First-principles data

1. Y2Se3 (C2/c, monoclinic): r²SCAN+rVV10 ε_static (point-charge screening) 16.1
2. ZnGaSbTe (Pmn2_1, orthorhombic): r²SCAN+rVV10 ε_static (point-charge screening) 12.9